First-principles data

Crystal	Functional	Result
MgBr2(0001) (P-3m1) with a Pd2Si(0001) (P-62m) overlayer	r2SCAN+rVV10	shortest distance across 2.95 Å; interface dipole 1.06 eV
GeTe(100) (Fm-3m) with a Ti2C(100) (Fd-3m) overlayer	r2SCAN+rVV10	shortest distance across 2.06 Å; interface dipole -0.31 eV
Cmcm NiB(010) on F-43m CdSe(110)	r2SCAN+rVV10	shortest distance across 2.40 Å; interface dipole 0.05 eV
Ge(100) (Fd-3m) with a TiRu(110) (Pm-3m) overlayer	r2SCAN+rVV10	shortest distance across 2.44 Å; interface dipole 0.19 eV
Pm-3n W(111) on P63/mmc SrIn2P2(0001)	r2SCAN+rVV10	shortest distance across 2.67 Å; interface dipole 0.533 eV
BaB2Se6(001) (Cmce) with a Cu(111) (Fm-3m) overlayer	r2SCAN+rVV10	shortest distance across 2.37 Å; interface dipole 0.404 eV
NaHF2(01-12) (R-3m) with a MgCu2(110) (Fd-3m) overlayer	r2SCAN+rVV10	shortest distance across 2.12 Å; interface dipole 1.84 eV
HfPdSn(100) (F-43m) with a ThP(100) (Fm-3m) overlayer	r2SCAN+rVV10	shortest distance across 2.40 Å; interface dipole -1.18 eV
TeO2(101) (P4_12_12) with a Ta(100) (Im-3m) overlayer	r2SCAN+rVV10	shortest distance across 1.93 Å; interface dipole -0.67 eV
R-3m As(0001) on F-43m InP(110)	r2SCAN+rVV10	shortest distance across 2.40 Å; interface dipole 0.101 eV
SiO2(110) (I-42d) with a MgGeP2(100) (I-42d) overlayer	r2SCAN+rVV10	shortest distance across 1.66 Å
AlF3(0001) (R-3c) with a PtTe(0001) (R-3m) overlayer	r2SCAN+rVV10	shortest distance across 3.11 Å; interface dipole -0.13 eV
GdVO4(110) (I4_1/amd) with an YSb(100) (Fm-3m) overlayer	r2SCAN+rVV10	shortest distance across 2.21 Å; interface dipole -0.632 eV
NaLuS2(10-14) (R-3m) with a ZrS(001) (P4/nmm) overlayer	r2SCAN+rVV10	shortest distance across 2.88 Å; interface dipole 0.127 eV
Y2Ge2O7(001) (P4_32_12) with a MgAg(100) (Pm-3m) overlayer	r2SCAN+rVV10	shortest distance across 2.00 Å
ThCl4(101) (I4_1/amd) with an Al(100) (Fm-3m) overlayer	r2SCAN+rVV10	shortest distance across 3.02 Å; interface dipole -0.233 eV